compound, symmetry, theory, "conventional cell volume (hexagonal axes, 27 atoms) [Å³]", volume per atom [Å³]
rhombohedral LiCuSnF₆, R3, r2SCAN meta-GGA, 338.0, 12.52